First-principles data

- Be18Al2C9N2 [R3m, rhombohedral]: r2SCAN atomic volume 7.2 Å³/atom
- IrGaGe [P4/nmm], no spin: r2SCAN atomic volume 16.2 Å³/atom
- Hg4TaCl6 [P-31m, trigonal]: r2SCAN net magnetization 0.00 Bohr magnetons per atom
- BiSbO3 [P21/c, monoclinic]: PBEsol E_f -1.29 eV/atom
- ordered Sn0.25Si0.75O2 [Immm, orthorhombic]: PBEsol electron band mass 0.34 m₀
- ordered Hf0.5Ti0.5O2 [P-421m, tetragonal], (1 0 0)-oriented surface, 9.3 Å thick film: LDA nearest-neighbor distance averaged over all atoms 1.872 Å, distance between the top and bottom atomic planes of the slab 8.975 Å, shortest interatomic distance 1.795 Å
- Co7Al [Im-3m, cubic], transition: Curie: PBE linear response θCW (linear response) 1618 K, energy width of the spin-wave dispersion from a linear-response (LR) calculation 1143 meV
- WZ AlAs: r2SCANh computed band gap 2.58 eV [measured: AlAs (zincblende): band gap 2.23 eV (indirect, X valley)]
- zinc-blende InP [F-43m, cubic], under uniaxial strain of +3% in the [001] direction: Vashishta (force field) E_strained − E_unstrained 4.245 meV per atom, applied uniaxial stress (σ > 0 for tension) 1.635 GPa
- Na7Lu8AgS16 [R-3m], no spin: HSE06 E_f -1.94 eV/atom
- 850 °C-grown GaAs + 5% GaP alloy (anion share 0.53, Be dopant at 10^19.05 atoms/cm³): r2SCAN log10 p (cm^-3) 18.94
- Fe3TcO6 [P1, triclinic]: r2SCAN+U theoretical density 5.71 g/cm3, decomposition energy ΔEd (compound minus competing phases) 18 meV per atom